Simulation summary

r2SCAN gives Cu8O7 in Cm a vibrational entropy S_vib at T = 50 K of 32 J/(mol K), a vibrational entropy S_vib at T = 100 K of 102 J/(mol K), a vibrational entropy S_vib at T = 200 K of 237 J/(mol K), a vibrational entropy S_vib at T = 298 K of 348 J/(mol K), a vibrational entropy S_vib at T = 600 K of 579 J/(mol K) and a vibrational entropy S_vib at T = 1000 K of 762 J/(mol K).
r2SCAN predicts that Nb4NiSi in P4/mcc has a vibrational entropy S_vib at T = 50 K of 9.6 J/(mol K), a vibrational entropy S_vib at T = 100 K of 45.6 J/(mol K), a vibrational entropy S_vib at T = 200 K of 117.0 J/(mol K), a vibrational entropy S_vib at T = 298 K of 168.6 J/(mol K), a vibrational entropy S_vib at T = 600 K of 268.2 J/(mol K) and a vibrational entropy S_vib at T = 1000 K of 343.8 J/(mol K).
r2SCAN+rVV10 predicts that Bi3SbS6 in P21/m has a vibrational entropy S_vib at T = 50 K of 68 J/(mol K), a vibrational entropy S_vib at T = 100 K of 157 J/(mol K), a vibrational entropy S_vib at T = 200 K of 293 J/(mol K), a vibrational entropy S_vib at T = 298 K of 384 J/(mol K), a vibrational entropy S_vib at T = 600 K of 553 J/(mol K) and a vibrational entropy S_vib at T = 1000 K of 680 J/(mol K).
r2SCAN+U gives Ba2FeScO5 in P21/m a vibrational entropy S_vib at T = 50 K of 19.8 J/(mol K), a vibrational entropy S_vib at T = 100 K of 67.5 J/(mol K), a vibrational entropy S_vib at T = 200 K of 156.6 J/(mol K), a vibrational entropy S_vib at T = 298 K of 225.9 J/(mol K), a vibrational entropy S_vib at T = 600 K of 367.2 J/(mol K) and a vibrational entropy S_vib at T = 1000 K of 477.9 J/(mol K).
r2SCAN gives ThCu2 in P6/mmm a vibrational entropy S_vib at T = 50 K of 19.5 J/(mol K), a vibrational entropy S_vib at T = 100 K of 52.2 J/(mol K), a vibrational entropy S_vib at T = 200 K of 97.5 J/(mol K), a vibrational entropy S_vib at T = 298 K of 126.0 J/(mol K), a vibrational entropy S_vib at T = 600 K of 177.3 J/(mol K) and a vibrational entropy S_vib at T = 1000 K of 215.4 J/(mol K).
r2SCAN gives RbErO2 in R-3m a vibrational entropy S_vib at T = 50 K of 11.6 J/(mol K), a vibrational entropy S_vib at T = 100 K of 35.6 J/(mol K), a vibrational entropy S_vib at T = 200 K of 78.8 J/(mol K), a vibrational entropy S_vib at T = 298 K of 111.2 J/(mol K), a vibrational entropy S_vib at T = 600 K of 175.6 J/(mol K) and a vibrational entropy S_vib at T = 1000 K of 225.6 J/(mol K).
r2SCAN gives LiLa4CuO8 in Cmmm a vibrational entropy S_vib at T = 50 K of 27 J/(mol K), a vibrational entropy S_vib at T = 100 K of 97 J/(mol K), a vibrational entropy S_vib at T = 200 K of 232 J/(mol K), a vibrational entropy S_vib at T = 298 K of 339 J/(mol K), a vibrational entropy S_vib at T = 600 K of 559 J/(mol K) and a vibrational entropy S_vib at T = 1000 K of 731 J/(mol K).
r2SCAN+rVV10 predicts that orthorhombic inverse perovskite Sr3SiO has a vibrational entropy S_vib at T = 50 K of 22.5 J/(mol K), a vibrational entropy S_vib at T = 100 K of 63.5 J/(mol K), a vibrational entropy S_vib at T = 200 K of 130.0 J/(mol K), a vibrational entropy S_vib at T = 298 K of 175.0 J/(mol K), a vibrational entropy S_vib at T = 600 K of 259.0 J/(mol K) and a vibrational entropy S_vib at T = 1000 K of 322.0 J/(mol K).
r2SCAN+rVV10 predicts that HgNO2 in P21/c has a vibrational entropy S_vib at T = 50 K of 0.81 k_B per atom, a vibrational entropy S_vib at T = 100 K of 1.71 k_B per atom, a vibrational entropy S_vib at T = 200 K of 2.97 k_B per atom, a vibrational entropy S_vib at T = 298 K of 3.81 k_B per atom, a vibrational entropy S_vib at T = 600 K of 5.51 k_B per atom and a vibrational entropy S_vib at T = 1000 K of 6.92 k_B per atom.
r2SCAN gives Sc3MgN in Pm-3m a vibrational entropy S_vib at T = 50 K of 4.5 J/(mol K), a vibrational entropy S_vib at T = 100 K of 26.5 J/(mol K), a vibrational entropy S_vib at T = 200 K of 79.0 J/(mol K), a vibrational entropy S_vib at T = 298 K of 120.0 J/(mol K), a vibrational entropy S_vib at T = 600 K of 201.0 J/(mol K) and a vibrational entropy S_vib at T = 1000 K of 263.5 J/(mol K).
r2SCAN gives SrAg2 in Imma a vibrational entropy S_vib at T = 50 K of 27.3 J/(mol K), a vibrational entropy S_vib at T = 100 K of 65.7 J/(mol K), a vibrational entropy S_vib at T = 200 K of 113.7 J/(mol K), a vibrational entropy S_vib at T = 298 K of 142.8 J/(mol K), a vibrational entropy S_vib at T = 600 K of 194.4 J/(mol K) and a vibrational entropy S_vib at T = 1000 K of 232.5 J/(mol K).
r2SCAN predicts that bodieite (Bi2(SO4)(TeO3)2) has a vibrational entropy S_vib at T = 50 K of 51 J/(mol K), a vibrational entropy S_vib at T = 100 K of 132 J/(mol K), a vibrational entropy S_vib at T = 200 K of 266 J/(mol K), a vibrational entropy S_vib at T = 298 K of 368 J/(mol K), a vibrational entropy S_vib at T = 600 K of 586 J/(mol K) and a vibrational entropy S_vib at T = 1000 K of 766 J/(mol K).
r2SCAN+U+rVV10 gives NiAl2Cl8 in C2/c a vibrational entropy S_vib at T = 50 K of 46 J/(mol K), a vibrational entropy S_vib at T = 100 K of 128 J/(mol K), a vibrational entropy S_vib at T = 200 K of 257 J/(mol K), a vibrational entropy S_vib at T = 298 K of 350 J/(mol K), a vibrational entropy S_vib at T = 600 K of 530 J/(mol K) and a vibrational entropy S_vib at T = 1000 K of 668 J/(mol K).
r2SCAN predicts that Li2(OH)I in Pnma has a vibrational entropy S_vib at T = 50 K of 22.0 J/(mol K), a vibrational entropy S_vib at T = 100 K of 46.0 J/(mol K), a vibrational entropy S_vib at T = 200 K of 86.5 J/(mol K), a vibrational entropy S_vib at T = 298 K of 119.5 J/(mol K), a vibrational entropy S_vib at T = 600 K of 189.5 J/(mol K) and a vibrational entropy S_vib at T = 1000 K of 246.5 J/(mol K).
r2SCAN+U gives CoInGaO4 in Imma a vibrational entropy S_vib at T = 50 K of 6.3 J/(mol K), a vibrational entropy S_vib at T = 100 K of 29.4 J/(mol K), a vibrational entropy S_vib at T = 200 K of 84.7 J/(mol K), a vibrational entropy S_vib at T = 298 K of 133.7 J/(mol K), a vibrational entropy S_vib at T = 600 K of 239.4 J/(mol K) and a vibrational entropy S_vib at T = 1000 K of 324.8 J/(mol K).
r2SCAN gives Al4CON2 in I-42m a vibrational entropy S_vib at T = 50 K of 1.6 J/(mol K), a vibrational entropy S_vib at T = 100 K of 9.6 J/(mol K), a vibrational entropy S_vib at T = 200 K of 46.4 J/(mol K), a vibrational entropy S_vib at T = 298 K of 88.0 J/(mol K), a vibrational entropy S_vib at T = 600 K of 195.2 J/(mol K) and a vibrational entropy S_vib at T = 1000 K of 288.8 J/(mol K).